Calculated properties

RhMo2Ta3 (space group #123) / r2SCAN / electronic DOS in a window of about ±0.4 eV centered on the Fermi energy 0.606 states/eV per atom
Pd5Ir (space group #187), Zn substitutional on Pd (site 2 of 3), 1 in 45 / PBEsol / electronic DOS in a window of about ±0.4 eV centered on the Fermi energy 1.642 states/eV per atom
Al3CuNi (space group #160) / PBEsol / electronic DOS in a window of about ±0.4 eV centered on the Fermi energy 0.373 states/eV per atom
NiFe2Ti3 (space group #123) / PBEsol / electronic DOS in a window of about ±0.4 eV centered on the Fermi energy 0.876 states/eV per atom / highest Gamma-point phonon wavenumber of the calculated cell 326.2 cm⁻¹
CuWS4 (space group P2/c), at 4 GPa / HISS+SOC / electronic DOS in a window of about ±0.4 eV centered on the Fermi energy 0.359 states/eV per atom
AgCo (space group #164) / LDA / electronic DOS in a window of about ±0.4 eV centered on the Fermi energy 0.868 states/eV per atom / electron spin polarization in an energy window around E_F -55.35 % / largest atomic spin magnetic moment 1.667 Bohr magnetons
Zr2N2Te (space group #164), Ta substitutional on Zr, 1 in 12 / PBEsol / electronic DOS in a window of about ±0.4 eV centered on the Fermi energy 0.152 states/eV per atom
Ag3Ca4Ge (space group #166), neutral Ge-on-Ca antisite (8-fold site), 32-atom cell / HSE06 / electronic DOS in a window of about ±0.4 eV centered on the Fermi energy 0.322 states/eV per atom
NbSe2 (space group P63/mmc) / optB86b-vdW / electronic DOS in a window of about ±0.4 eV centered on the Fermi energy 0.636 states/eV per atom
Pt2NiPdAu2Ga2 (space group P4mm) / LDA / electronic DOS in a window of about ±0.4 eV centered on the Fermi energy 0.333 states/eV per atom
ZnCu3Ca2Ge4 (space group #115), neutral Ge vacancy defect (site 3 of 3), 30-atom cell / PBEsol / electronic DOS in a window of about ±0.4 eV centered on the Fermi energy 0.388 states/eV per atom
MoWSn2Te8 (space group #156) / rVV10 / electronic DOS in a window of about ±0.4 eV centered on the Fermi energy 0.437 states/eV per atom